DFT results

v2-sregTM predicts that Pd replacing Al in D03-ordered triiron aluminide (1 in 8) has an electronic DOS in a window of about ±0.4 eV centered on the Fermi energy of 0.899 states/eV per atom, a degree of spin polarisation around EF of -43.07 %, a total spin moment per cell of 51.46 μ_B and a maximum local spin moment of 2.368 μ_B. HISS gives a neutral B interstitial in Ag4GaSn (C2/m) (24-atom cell) an electronic DOS in a window of about ±0.4 eV centered on the Fermi energy of 0.248 states/eV per atom. GGA-PBEsol gives TaSi6C3Ge4 (R3m) an electronic DOS in a window of about ±0.4 eV centered on the Fermi energy of 0.259 states/eV per atom. TM predicts that Zr4C3O (Pm-3m) has an electronic DOS in a window of about ±0.4 eV centered on the Fermi energy of 0.266 states/eV per atom. HSE12s predicts that a neutral Ti antisite on the Ru site in Ti-Ru-Pt compound Ti2RuPt5 (Pbam, orthorhombic) (32-atom cell) has an electronic DOS in a window of about ±0.4 eV centered on the Fermi energy of 0.425 states/eV per atom. r²SCAN+SOC gives P replacing Ge (site 1 of 3) in Si8C5Ge3 (Cm, monoclinic) (1 in 6) an electronic DOS in a window of about ±0.4 eV centered on the Fermi energy of 0.119 states/eV per atom. GGA-PBEsol predicts that Co replacing Ti in titanium gallium fluoride (TiGaF6) (R-3, rhombohedral) (1 in 4) has an electronic DOS in a window of about ±0.4 eV centered on the Fermi energy of 0.434 states/eV per atom, a degree of spin polarisation around EF of 50.54 %, a total spin moment per cell of 4.928 μ_B and a maximum local spin moment of 2.609 μ_B. GGA-PBEsol gives Pt2CoRu5Al8 (I4/mmm) (+2% biaxial strain in the (100) plane, other dimensions held) an electronic DOS in a window of about ±0.4 eV centered on the Fermi energy of 0.549 states/eV per atom, a strain energy Es of 15.52 meV/atom and a mean in-plane stress (negative in compression) of 9.104 GPa.